Crystal  Symmetry  System  Functional  Constant-volume volumetric heat capacity ρc_v [MJ/(m³ K)]
lanthanum oxycarbonate  #15  T = 300 K  r2SCAN meta-GGA  2.08